First-principles data

## Sc2MnInC (scandium manganese indium carbide) (P4/mmm)
r²SCAN results
CIE 1976 lightness: 74
CIELAB a*: 2
CIE b*: 2
CIE 1976 a,b chroma: 3

## La4CuGaAs2F2 (P6_3/mmc)
GGA-PBEsol results
surface energy γ of the lowest-energy face in its most stable termination: 0.48 J m⁻²
work function Φ for the most stable facet and termination: 1.94 eV

## Zr2Ga (I4/mcm)
r²SCAN results
a-axis plasma energy: 3.6 eV
plasma energy along the c axis: 5.0 eV

## intermetallic NbIn5Al (Cmcm)
r²SCAN results
crystallographic density D_x: 7.20 g cm⁻³
E_coh per atom: 3.19 eV per atom
density of states at the Fermi level: 0.40 per eV per atom